Computed values

Calculations on Sc3Ir2In3 (space group P-62m) with HISS yield a density of states within about 0.2 eV of the Fermi level of 0.621 states/eV per atom.
With r²SCAN, we obtain for Co4PtNi3 (space group C2/m) a density of states within about 0.2 eV of the Fermi level of 1.052 states/eV per atom, a spin polarisation near the Fermi level of -71.74 % and a largest spin moment on one atom of 1.964 μB.
With r²SCAN, we obtain for WMoIr2Co4 (space group Amm2) (-1% biaxial strain parallel to (001)) a density of states within about 0.2 eV of the Fermi level of 0.521 states/eV per atom, a spin polarisation near the Fermi level of 17.79 % and a largest spin moment on one atom of 1.141 μB.
Calculations on HfTa3C2N2 (space group P3m1) with r²SCAN yield a density of states within about 0.2 eV of the Fermi level of 0.371 states/eV per atom.
With PBEsol, we obtain for LaCu2Ga2 (space group P4/nmm) a density of states within about 0.2 eV of the Fermi level of 0.642 states/eV per atom.
Calculations on Zr4AgGa (space group I422) with LDA yield a density of states within about 0.2 eV of the Fermi level of 1.153 states/eV per atom.
Calculations on LaCo2 (space group Fd-3m) (ISPIN = 1) with LDA yield a density of states within about 0.2 eV of the Fermi level of 1.414 states/eV per atom.
With PBEsol, we obtain for the (010) surface of Y2PtSi (space group Amm2) (9.9 Å film) a density of states within about 0.2 eV of the Fermi level of 0.887 states/eV per atom.